Within r²SCAN+rVV10, β-YSF (0001) on top of rhombohedral Al2O3 (0001) is found to have an interfacial work of separation of 1.67 J m-2, a minimum interfacial distance of 1.73 angstrom and an interfacial dipole shift of 1.28 eV.
Within r²SCAN+U, beta-CaCr2O4 (evaluated at temperature T = 300 K) is found to have a wavenumber below which modes carry 50% of the heat in a polycrystal with 100 nm grains of 154 cm-1 and a wavenumber below which modes carry 90% of the heat in a polycrystal with 100 nm grains of 287 cm-1.
Within r²SCAN+rVV10 with HSE06 band edges, a tetragonal AlInAs2 (001) [zincblende (100)]/cubic PbS (100) heterostructure is found to have a hole barrier from AlInAs2 into PbS of -0.100 eV.
C10H8BrS8 in C2/c was studied in r²SCAN+rVV10, where its resistivity–mean free path product along the worst axis equals 567 ×10⁻¹⁶ Ω m².
ZrRu3B in Pm-3m was studied in r²SCAN, where its intensity reflection coefficient at 450 nm equals 57 %, its intensity reflection coefficient at 550 nm equals 45 %, its intensity reflection coefficient at 633 nm equals 44 % and its intensity reflection coefficient at 650 nm equals 43 %.
Within r²SCAN, a-Co-Si-Sc (13 at.% Si and 11 at.% Sc, balance Co) (remark: a learned potential made the glass) is found to have a volumetric mass density of 7.313 g/cc, a mean coordination of 12.35, a mean nearest-neighbour bond distance of 2.578 angstrom and a formation energy E_f of -0.111 eV/atom.
Sm2ThS5 in Pnma was studied in r²SCAN, where its vibrational Helmholtz energy A_vib at 50 K equals 33 meV/atom, its vibrational Helmholtz energy A_vib at 100 K equals 29 meV/atom, its vibrational Helmholtz energy A_vib at 200 K equals 11 meV/atom, its vibrational Helmholtz energy A_vib at 298 K equals -18 meV/atom, its vibrational Helmholtz energy A_vib at 600 K equals -150 meV/atom and its vibrational Helmholtz energy A_vib at 1000 K equals -383 meV/atom.
Ba3InRuIrO9 in P63mc was studied in r²SCAN, where its hull distance equals 10 meV/atom, its atomization energy per atom equals 5.24 eV/atom, its ρ_calc equals 7.58 g/cc and its formation energy per atom including spin-orbit coupling equals -2.085 eV/atom.